First-principles data

crystal	space group	functional	result
EuOs₂P₂	I4/mmm, no. 139	DFT (r2SCAN)	isochoric heat capacity (50 K) 38.5 J/(mol K); isochoric heat capacity (100 K) 68.5 J/(mol K); isochoric heat capacity (200 K) 100.0 J/(mol K); isochoric heat capacity (298 K) 112.0 J/(mol K); isochoric heat capacity (600 K) 121.0 J/(mol K); isochoric heat capacity (1000 K) 123.5 J/(mol K)
LiBiInO₄	Imma, no. 74	DFT (r2SCAN)	energy above hull 127 meV/atom; cohesive energy 4.00 eV/atom; states at Fermi level 0.27 per eV per atom; unenhanced Sommerfeld coefficient 4.41 mJ/(mol K²); density 6.56 g/cm³; formation energy with spin-orbit coupling -1.417 eV/atom